crystal & symmetry & functional & remark & result \\
\hline
Au2Cu2SnBi & Cmcm & PET-OMat-S (machine-learned potential) & - & unit cell volume (Z = 4) 472.6 Å³ \\
cubic cesium tin tribromide & - & r²SCAN & - & unit cell volume (5 atoms) 197.8 Å³ \\
zinc-blende GaSb & F-43m & LAK & - & unit cell volume 245.0 Å³; number of formula units Z 4 \\
Ba5Hf4S13 & I4/mmm & GGA-PBEsol & - & unit cell volume 1094 Å³; number of formula units Z 2; volume per atom 24.86 Å³ \\
rhombohedral Ge₄S₂SeTe & R3m, no. 160 & MACE-MPA-0 (machine-learned potential) & doubtful: the cell's symmetry or starting geometry may have kept it from a lower structure & unit cell volume (hexagonal axes) 538.5 Å³; number of formula units Z 3 \\
cubic MgZnPt₆ & Fm3̄m, no. 225 & PET-OMAD-S (machine-learned potential) & - & unit cell volume (32 atoms) 472.1 Å³ \\
Mg3Ga2O6 & R3m & r²SCAN & - & unit cell volume (hexagonal axes, 33 atoms) 364.2 Å³; volume per atom 11.04 Å³ \\
trigonal Mo₃Re₇ & P3m1, no. 156 & GGA-PBEsol & - & unit cell volume (10 atoms) 148.7 Å³; volume per atom 14.87 Å³ \\
trigonal Ga₂AlN₂Sb & P3m1, no. 156 & GGA-PBEsol & - & unit cell volume 93.96 Å³; number of atoms in the cell 6 \\
orthorhombic Ni₃Ru₂Al₃ & Pmm2, no. 25 & GGA-PBE & - & unit cell volume 101.4 Å³; number of formula units Z 1; volume per atom 12.68 Å³ \\
rhombohedral Li₂PbF₆ (lithium hexafluoroplumbate) & R3̄, no. 148 & r²SCAN+rVV10 & - & unit cell volume (hexagonal axes, Z = 3) 323.2 Å³ \\
rhombohedral As₂Te₂S & R3̄m, no. 166 & r²SCAN & - & unit cell volume (hexagonal axes) 400.1 Å³; number of formula units Z 3 \\
tetragonal BiZnO₂Cl & P4mm, no. 99 & r²SCAN+rVV10 & - & unit cell volume (Z = 1) 88.05 Å³ \\
tetragonal HfZr₃Rh₂ & P4mm, no. 99 & r²SCAN & - & unit cell volume 114.5 Å³; number of formula units Z 1 \\
tetragonal CdGa₂GeAs₄ & I4̄2m, no. 121 & GGA-PBEsol & - & unit cell volume 380.6 Å³; number of atoms in the cell 16; volume per atom 23.79 Å³ \\
orthorhombic ZnMn₂O₄ (zinc manganite) & Fddd, no. 70 & r²SCAN+U+rVV10 & - & unit cell volume 600.3 Å³; number of formula units Z 8; volume per atom 10.72 Å³ \\
monoclinic CsNbCl₆ (cesium hexachloroniobate(V)) & C2/c, no. 15 & GGA-PBE & - & unit cell volume 1072 Å³; number of formula units Z 4 \\
monoclinic InGaS₂ & C2/c, no. 15 & r²SCAN+rVV10 & - & unit cell volume (16 atoms) 379.7 Å³ \\
tetragonal AgGa₂AsTe₂ & I4̄m2, no. 119 & vdW-DF2 & - & unit cell volume (Z = 2) 389.2 Å³; volume per atom 32.43 Å³ \\
rhombohedral MgPdF₆ & R3̄, no. 148 & r²SCAN & - & unit cell volume (hexagonal axes, 24 atoms) 287.8 Å³ \\
orthorhombic CaMg₁₄Al & Amm2, no. 38 & r²SCAN & - & unit cell volume 739.2 Å³; number of atoms in the cell 32 \\
orthorhombic Rb₂CoO₃ & Cmcm, no. 63 & r²SCAN & - & unit cell volume (Z = 4) 475.9 Å³ \\
hexagonal Ba₅Bi₃ & P6₃/mcm, no. 193 & GGA-PBEsol & - & unit cell volume (Z = 2) 696.9 Å³; volume per atom 43.56 Å³ \\
tetragonal Y₄Rh₃Pt & P4/mmm, no. 123 & r²SCAN & - & unit cell volume (Z = 1) 162.0 Å³; volume per atom 20.25 Å³ \\